Calculated properties

crystal	space group	method	remark	result
Sc3YIn2B3N9	P31m, trigonal	SevenNet-0 (machine-learned potential)	-	volume of the unit cell (18 atoms) 203.0 Å³
RbKAuP	Ama2, orthorhombic	BEEF-vdW	-	volume of the unit cell (16 atoms) 507.1 Å³; volume per atom 31.69 Å³
IrRh2P3I5Cl	Cm	rVV10	-	volume of the unit cell 617.2 Å³; number of formula units Z 2
GeHfO3	R3m, rhombohedral	DFT (r2SCAN)	-	volume of the unit cell (hexagonal axes) 208.7 Å³; number of formula units Z 3
BaSb2Al2O7	R32	SevenNet-0 (machine-learned potential)	-	volume of the unit cell (hexagonal axes, 36 atoms) 641.0 Å³; volume per atom 17.80 Å³
ZnBe2N2	P-3m1	hybrid DFT (HSE06)	-	volume of the unit cell (Z = 2) 83.10 Å³; volume per atom 8.310 Å³
LaCuAu4Al2	R-3m, rhombohedral	DFT (r2SCAN)	-	volume of the unit cell (hexagonal axes) 454.8 Å³; number of formula units Z 3
CrOCl	Pmmn	DFT (PBE)	-	volume of the unit cell (Z = 2) 108.4 Å³
TaNiGa	P-62m	r2SCAN+rVV10	-	volume of the unit cell 125.3 Å³; number of formula units Z 3
HfZr3S8	Cmmm	MACE-MPA-0 (machine-learned potential)	doubtful: it relaxed to a cell whose proportions differ from the given one's by over 8%	volume of the unit cell 489.5 Å³; number of formula units Z 2
AlB2-type MoB2	-	BLYP	-	volume of the unit cell (Z = 1) 27.43 Å³
ordered TiS1.25Te0.75	P3m1, trigonal	r2SCAN+D3(BJ)	-	volume of the unit cell (12 atoms) 267.5 Å³
Heusler HfPd2Sn	Fm-3m	hybrid DFT (HSE06)	-	volume of the unit cell 282.3 Å³; number of atoms in the cell 16; volume per atom 17.65 Å³
Rb2PbSe2	Ibam, orthorhombic	hybrid DFT (HSE06)	-	volume of the unit cell 811.2 Å³; number of formula units Z 4
Sb8Te3	R-3m, rhombohedral	rev-vdW-DF2	-	volume of the unit cell (hexagonal axes, 33 atoms) 1053 Å³
ordered Ba1.5Sr0.5ZnBiSb	Pm, monoclinic	r2SCAN+SOC	-	volume of the unit cell (10 atoms) 363.1 Å³
La5Y3Bi4As2Te2	Cm, monoclinic	DFT (r2SCAN)	-	volume of the unit cell (Z = 2) 1039 Å³; volume per atom 32.46 Å³
BiCdO2I	P21/m	r2SCAN+rVV10	-	volume of the unit cell (Z = 2) 218.5 Å³; volume per atom 21.85 Å³
YHF	F-43m, cubic	DFT (LDA)	-	volume of the unit cell 147.0 Å³; number of formula units Z 4
Nb3Si2Se4S2F6	P3	optB86b-vdW	-	volume of the unit cell 321.8 Å³; number of formula units Z 1
CaAsP2	P-1, triclinic	hybrid DFT (HSE06)	-	volume of the unit cell (8 atoms) 169.5 Å³
SrHfAs2O8	P-3m1	DFT (PBEsol)	-	volume of the unit cell 180.8 Å³; number of atoms in the cell 12
In3SbS3	Cm, monoclinic	DFT (LDA)	-	volume of the unit cell 399.0 Å³; number of formula units Z 2
Si2H3F5	R3m, rhombohedral	optB86b-vdW	-	volume of the unit cell (hexagonal axes) 460.2 Å³; number of formula units Z 3; volume per atom 15.34 Å³